Calculated properties

| Crystal | Functional | Remark | Result |
|---|---|---|---|
| amorphous 44.3Al₂O₃–19.7Y₂O₃–36.1SiO₂ (mol%) | r2SCAN+rVV10 | a learned potential made the glass; this method failed its lab check; its conductivities tend to be low | 100 K thermal conductivity by the Allen-Feldman (AF) method 0.442 W/mK; 150 K thermal conductivity by the Allen-Feldman (AF) method 0.644 W/mK; 200 K thermal conductivity by the Allen-Feldman (AF) method 0.792 W/mK; 250 K thermal conductivity by the Allen-Feldman (AF) method 0.900 W/mK; 400 K thermal conductivity by the Allen-Feldman (AF) method 1.08 W/mK; 500 K thermal conductivity by the Allen-Feldman (AF) method 1.14 W/mK |
| a-SiO₀.₃₄₈N₁.₁₀₁ | r2SCAN+rVV10 | a learned potential made the glass; this method failed its lab check; its conductivities tend to be low | 100 K thermal conductivity by the Allen-Feldman (AF) method 0.484 W/mK; 150 K thermal conductivity by the Allen-Feldman (AF) method 0.787 W/mK; 200 K thermal conductivity by the Allen-Feldman (AF) method 1.02 W/mK; 250 K thermal conductivity by the Allen-Feldman (AF) method 1.21 W/mK; 400 K thermal conductivity by the Allen-Feldman (AF) method 1.53 W/mK; 500 K thermal conductivity by the Allen-Feldman (AF) method 1.64 W/mK |
| amorphous 95.3ZrO₂–4.7Ta₂O₅ (mol%) | r2SCAN+rVV10 | a learned potential made the glass; this method failed its lab check; its conductivities tend to be low | 600 K thermal conductivity by the Allen-Feldman (AF) method 1.22 W/mK |
| a-Si₂₄Ge₁₆S₄₄Se₁₆ | r2SCAN+rVV10 | a learned potential made the glass; this method failed its lab check; its conductivities tend to be low | 100 K thermal conductivity by the Allen-Feldman (AF) method 0.159 W/mK; 150 K thermal conductivity by the Allen-Feldman (AF) method 0.177 W/mK; 200 K thermal conductivity by the Allen-Feldman (AF) method 0.187 W/mK; 250 K thermal conductivity by the Allen-Feldman (AF) method 0.194 W/mK; 400 K thermal conductivity by the Allen-Feldman (AF) method 0.203 W/mK; 500 K thermal conductivity by the Allen-Feldman (AF) method 0.205 W/mK |
| amorphous 65In₂O₃–35Ga₂O₃ (mol%) | r2SCAN+rVV10 | a learned potential made the glass; this method failed its lab check; its conductivities tend to be low | 100 K thermal conductivity by the Allen-Feldman (AF) method 0.447 W/mK; 150 K thermal conductivity by the Allen-Feldman (AF) method 0.584 W/mK; 200 K thermal conductivity by the Allen-Feldman (AF) method 0.677 W/mK; 250 K thermal conductivity by the Allen-Feldman (AF) method 0.741 W/mK; 400 K thermal conductivity by the Allen-Feldman (AF) method 0.839 W/mK; 500 K thermal conductivity by the Allen-Feldman (AF) method 0.868 W/mK |
| amorphous 72.2SiO₂–16.7GeO₂–6.1B₂O₃–5La₂O₃ (mol%) | r2SCAN+rVV10 | a learned potential made the glass; this method failed its lab check; its conductivities tend to be low | 100 K thermal conductivity by the Allen-Feldman (AF) method 0.376 W/mK; 150 K thermal conductivity by the Allen-Feldman (AF) method 0.492 W/mK; 200 K thermal conductivity by the Allen-Feldman (AF) method 0.570 W/mK; 250 K thermal conductivity by the Allen-Feldman (AF) method 0.626 W/mK; 400 K thermal conductivity by the Allen-Feldman (AF) method 0.728 W/mK; 500 K thermal conductivity by the Allen-Feldman (AF) method 0.766 W/mK |
| amorphous Si85Y9Al6 oxynitride with 37% N | r2SCAN+rVV10 | a learned potential made the glass; this method failed its lab check; its conductivities tend to be low | 600 K thermal conductivity by the Allen-Feldman (AF) method 1.25 W/mK |
| amorphous 30.7Al₂O₃–27.5SiO₂–24.8HfO₂–17TiO₂ (mol%) | r2SCAN+rVV10 | a learned potential made the glass; this method failed its lab check; its conductivities tend to be low | 100 K thermal conductivity by the Allen-Feldman (AF) method 0.395 W/mK; 150 K thermal conductivity by the Allen-Feldman (AF) method 0.591 W/mK; 200 K thermal conductivity by the Allen-Feldman (AF) method 0.741 W/mK; 250 K thermal conductivity by the Allen-Feldman (AF) method 0.852 W/mK; 400 K thermal conductivity by the Allen-Feldman (AF) method 1.04 W/mK; 500 K thermal conductivity by the Allen-Feldman (AF) method 1.11 W/mK |
| amorphous 71.8HfO₂–10.5La₂O₃–17.7TiO₂ (mol%) | r2SCAN+rVV10 | a learned potential made the glass; this method failed its lab check; its conductivities tend to be low | 600 K thermal conductivity by the Allen-Feldman (AF) method 0.965 W/mK |
| amorphous 30.7In₂O₃–39.2SnO₂–30.1ZrO₂ (mol%) | r2SCAN+rVV10 | a learned potential made the glass; this method failed its lab check; its conductivities tend to be low | 100 K thermal conductivity by the Allen-Feldman (AF) method 0.457 W/mK; 150 K thermal conductivity by the Allen-Feldman (AF) method 0.621 W/mK; 200 K thermal conductivity by the Allen-Feldman (AF) method 0.737 W/mK; 250 K thermal conductivity by the Allen-Feldman (AF) method 0.818 W/mK; 400 K thermal conductivity by the Allen-Feldman (AF) method 0.943 W/mK; 500 K thermal conductivity by the Allen-Feldman (AF) method 0.980 W/mK |
| amorphous Si94Zr6 oxide | r2SCAN+rVV10 | a learned potential made the glass; this method failed its lab check; its conductivities tend to be low | 100 K thermal conductivity by the Allen-Feldman (AF) method 0.455 W/mK; 150 K thermal conductivity by the Allen-Feldman (AF) method 0.623 W/mK; 200 K thermal conductivity by the Allen-Feldman (AF) method 0.740 W/mK; 250 K thermal conductivity by the Allen-Feldman (AF) method 0.824 W/mK; 400 K thermal conductivity by the Allen-Feldman (AF) method 0.975 W/mK; 500 K thermal conductivity by the Allen-Feldman (AF) method 1.03 W/mK |
| amorphous 30.7Al₂O₃–45.8HfO₂–23.5SiO₂ (mol%) | r2SCAN+rVV10 | a learned potential made the glass; this method failed its lab check; its conductivities tend to be low | 600 K thermal conductivity by the Allen-Feldman (AF) method 1.04 W/mK |
| a-Sb₂₃Ge₂₁Te₅₆ | r2SCAN+rVV10 | a learned potential made the glass; this method failed its lab check; its conductivities tend to be low | 600 K thermal conductivity by the Allen-Feldman (AF) method 0.166 W/mK |
| amorphous 63.3HfO₂–19Lu₂O₃–7.6La₂O₃–10.1SiO₂ (mol%) | r2SCAN+rVV10 | a learned potential made the glass; this method failed its lab check; its conductivities tend to be low | 600 K thermal conductivity by the Allen-Feldman (AF) method 0.861 W/mK |
| amorphous 60Al₂O₃–32GeO₂–8ZrO₂ (mol%) | r2SCAN+rVV10 | a learned potential made the glass; this method failed its lab check; its conductivities tend to be low | 100 K thermal conductivity by the Allen-Feldman (AF) method 0.483 W/mK; 150 K thermal conductivity by the Allen-Feldman (AF) method 0.741 W/mK; 200 K thermal conductivity by the Allen-Feldman (AF) method 0.936 W/mK; 250 K thermal conductivity by the Allen-Feldman (AF) method 1.08 W/mK; 400 K thermal conductivity by the Allen-Feldman (AF) method 1.32 W/mK; 500 K thermal conductivity by the Allen-Feldman (AF) method 1.40 W/mK |
| amorphous 43.5Nb₂O₅–30.4La₂O₃–26.1HfO₂ (mol%) | r2SCAN+rVV10 | a learned potential made the glass; this method failed its lab check; its conductivities tend to be low | 600 K thermal conductivity by the Allen-Feldman (AF) method 0.851 W/mK |
| a-Hf₀.₅₄Zr₀.₄₆O₀.₈N₀.₈ | r2SCAN+rVV10 | a learned potential made the glass; this method failed its lab check; its conductivities tend to be low | 100 K thermal conductivity by the Allen-Feldman (AF) method 0.427 W/mK; 150 K thermal conductivity by the Allen-Feldman (AF) method 0.592 W/mK; 200 K thermal conductivity by the Allen-Feldman (AF) method 0.717 W/mK; 250 K thermal conductivity by the Allen-Feldman (AF) method 0.808 W/mK; 400 K thermal conductivity by the Allen-Feldman (AF) method 0.955 W/mK; 500 K thermal conductivity by the Allen-Feldman (AF) method 1.00 W/mK |
| a-Sb₃₅Se₆₅ | r2SCAN+rVV10 | this method failed its lab check; its conductivities tend to be low | 600 K thermal conductivity by the Allen-Feldman (AF) method 0.170 W/mK |
| amorphous 69.3SiO₂–19.6Y₂O₃–11.1Al₂O₃ (mol%) | r2SCAN+rVV10 | a learned potential made the glass; this method failed its lab check; its conductivities tend to be low | 100 K thermal conductivity by the Allen-Feldman (AF) method 0.409 W/mK; 150 K thermal conductivity by the Allen-Feldman (AF) method 0.560 W/mK; 200 K thermal conductivity by the Allen-Feldman (AF) method 0.664 W/mK; 250 K thermal conductivity by the Allen-Feldman (AF) method 0.738 W/mK; 400 K thermal conductivity by the Allen-Feldman (AF) method 0.866 W/mK; 500 K thermal conductivity by the Allen-Feldman (AF) method 0.912 W/mK |
| amorphous 41.8La₂O₃–58.2HfO₂ (mol%) | r2SCAN+rVV10 | a learned potential made the glass; this method failed its lab check; its conductivities tend to be low | 600 K thermal conductivity by the Allen-Feldman (AF) method 0.840 W/mK |
| amorphous 52.7Al₂O₃–47.3SiO₂ (mol%) | r2SCAN+rVV10 | a learned potential made the glass; this method failed its lab check; its conductivities tend to be low | 100 K thermal conductivity by the Allen-Feldman (AF) method 0.503 W/mK; 150 K thermal conductivity by the Allen-Feldman (AF) method 0.766 W/mK; 200 K thermal conductivity by the Allen-Feldman (AF) method 0.964 W/mK; 250 K thermal conductivity by the Allen-Feldman (AF) method 1.11 W/mK; 400 K thermal conductivity by the Allen-Feldman (AF) method 1.36 W/mK; 500 K thermal conductivity by the Allen-Feldman (AF) method 1.44 W/mK |
| amorphous Si79Al21 oxynitride with 27% N | r2SCAN+rVV10 | a learned potential made the glass; this method failed its lab check; its conductivities tend to be low | 100 K thermal conductivity by the Allen-Feldman (AF) method 0.439 W/mK; 150 K thermal conductivity by the Allen-Feldman (AF) method 0.652 W/mK; 200 K thermal conductivity by the Allen-Feldman (AF) method 0.809 W/mK; 250 K thermal conductivity by the Allen-Feldman (AF) method 0.925 W/mK; 400 K thermal conductivity by the Allen-Feldman (AF) method 1.13 W/mK; 500 K thermal conductivity by the Allen-Feldman (AF) method 1.21 W/mK |
| amorphous Ta80Hf13Sc7 oxide | r2SCAN+rVV10 | a learned potential made the glass; this method failed its lab check; its conductivities tend to be low | 600 K thermal conductivity by the Allen-Feldman (AF) method 0.815 W/mK |
| a-Ge₁₅P₁₅Se₃₅Te₃₅ | r2SCAN+rVV10 | a learned potential made the glass; this method failed its lab check; its conductivities tend to be low | 100 K thermal conductivity by the Allen-Feldman (AF) method 0.115 W/mK; 150 K thermal conductivity by the Allen-Feldman (AF) method 0.120 W/mK; 200 K thermal conductivity by the Allen-Feldman (AF) method 0.122 W/mK; 250 K thermal conductivity by the Allen-Feldman (AF) method 0.123 W/mK; 400 K thermal conductivity by the Allen-Feldman (AF) method 0.124 W/mK; 500 K thermal conductivity by the Allen-Feldman (AF) method 0.124 W/mK |